Mg2NF(100) covered by YZn(111) was studied in r²SCAN+rVV10, where its shortest distance across equals 2.09 Å and its interface dipole equals 1.72 eV.
TaTi3 (I4/mmm) was studied in r2SCAN meta-GGA, where its phonon-limited resistivity at 300 K equals 47.2 μΩ cm.
Ba3Al3P5 (R-3c) was studied in r²SCAN+rVV10, where its distance to the next valence band equals 0.00 eV.
tetragonal Mg4CuIn3 intermetallic (P4/mmm, no. 123) was studied in r2SCAN meta-GGA, where its shear modulus equals 17 GPa and its Young's modulus equals 47 GPa.
Within r2SCAN meta-GGA, Ba4InO (I41/a) is found to have an electrons per atom (filled shells, Ba 5p) of 5.9, a band centre from the Fermi level (filled shells, Ba 5p) of -14.46 eV, an electrons per atom (filled shells, In 5s) of 1.7, a band centre from the Fermi level (filled shells, In 5s) of -4.87 eV, an electrons per atom (filled shells, In 5p) of 3.4 and a band centre from the Fermi level (filled shells, In 5p) of -0.69 eV.
Within HSE06 hybrid DFT, the hexagonal Gd3CuSiS7(11-20) surface (P63, no. 173) (outermost layer Gd (out of GdS), subsurface Gd, S (out of GdS) and S, from the bulk band edges) is found to have a surface ionization energy of 4.60 eV.
Within r2SCAN meta-GGA, monoclinic RhTeS (P21/c, no. 14) is found to have a volume of 20.0 Å³/atom.
Within r2SCAN meta-GGA, a substitutional C impurity at the N site (7-fold site) in monoclinic Li4Sr3Si2N6 (C2/m, no. 12) (1-in-18 replacement) is found to have a lattice constant a of 6.145 Å, a lattice constant b of 9.669 Å, a lattice constant c of 6.219 Å, a mean distance from the doped site to its nearest neighbour of 1.831 Å and a change in volume per atom of 1.091 %.